| compound | symmetry | theory | remark | result |
|---|---|---|---|---|
| SrPtZn$_{2}$Al | #44 | r2SCAN meta-GGA | - | elastic constant (C11) 102 GPa; elastic constant (C12) 41.5 GPa; elastic constant (C13) 69.5 GPa; elastic constant (C22) 106 GPa; elastic constant (C23) 59.0 GPa; elastic constant (C33) 110 GPa |
| MgCd3Te4 | Amm2 | r²SCAN+rVV10 and r²SCAN | - | elastic constant (C11) 63.7 GPa; elastic constant (C12) 25.3 GPa; elastic constant (C13) 36.4 GPa; elastic constant (C22) 63.2 GPa; elastic constant (C23) 36.2 GPa; elastic constant (C33) 51.9 GPa |
| Ca$_{3}$Cu$_{4}$Si$_{4}$ | #71 | r2SCAN meta-GGA | - | elastic constant (C11) 168 GPa; elastic constant (C12) 35.8 GPa; elastic constant (C13) 65.2 GPa; elastic constant (C22) 120 GPa; elastic constant (C23) 55.3 GPa; elastic constant (C33) 156 GPa |
| MoRhPdPt | #99 | r2SCAN meta-GGA | - | elastic constant (C11) 449 GPa; elastic constant (C12) 118 GPa; elastic constant (C13) 171 GPa; elastic constant (C33) 364 GPa; elastic constant (C44) 115 GPa; elastic constant (C66) 65.8 GPa |
| Zr$_{2}$TaIn | #123 | r2SCAN meta-GGA | - | elastic constant (C11) 147 GPa; elastic constant (C12) 118 GPa; elastic constant (C13) 94.7 GPa; elastic constant (C33) 133 GPa; elastic constant (C44) 70.9 GPa; elastic constant (C66) 69.1 GPa |
| In$_{2}$Te$_{3}$ (diindium tritelluride) | #8 | r²SCAN+rVV10 | elastically unstable | elastic constant (C11) 66.0 GPa; elastic constant (C12) 15.2 GPa; elastic constant (C13) 12.3 GPa; elastic constant (C22) 63.6 GPa; elastic constant (C23) 5.7 GPa; elastic constant (C33) 28.8 GPa |
| C22H12MnO8 | P-1 | r²SCAN+rVV10 | - | elastic constant (C24) -37.3 GPa; elastic constant (C25) 23.4 GPa; elastic constant (C26) -18.7 GPa; elastic constant (C34) -22.8 GPa; elastic constant (C35) 36.6 GPa; elastic constant (C36) -20.6 GPa |
| Ba$_{7}$Ir$_{12}$B$_{12}$ | #166 | r2SCAN meta-GGA | - | elastic constant (C11) 163 GPa; elastic constant (C12) 95.6 GPa; elastic constant (C13) 76.7 GPa; elastic constant (C33) 222 GPa; elastic constant (C44) 63.2 GPa; elastic constant (C14) 18.9 GPa |
| Zr$_{6}$PtSb$_{2}$ | #189 | r2SCAN meta-GGA | - | elastic constant (C11) 210 GPa; elastic constant (C12) 88.4 GPa; elastic constant (C13) 89.8 GPa; elastic constant (C33) 174 GPa; elastic constant (C44) 78.3 GPa |
| BiGa2AlSe6 | C2/c | r²SCAN+rVV10 | - | elastic constant (C44) 7.1 GPa; elastic constant (C55) 12.1 GPa; elastic constant (C66) 8.1 GPa; elastic constant (C15) 0.9 GPa; elastic constant (C25) -5.4 GPa; elastic constant (C35) -15.4 GPa |
| EuNi$_{5}$As$_{3}$ | #63 | r2SCAN meta-GGA | - | elastic constant (C44) 39.6 GPa; elastic constant (C55) 70.4 GPa; elastic constant (C66) 47.3 GPa |
| Mg6AgGa2 | C2/m | r2SCAN meta-GGA | - | elastic constant (C11) 83.3 GPa; elastic constant (C12) 42.0 GPa; elastic constant (C13) 29.0 GPa; elastic constant (C22) 79.2 GPa; elastic constant (C23) 28.9 GPa; elastic constant (C33) 92.6 GPa |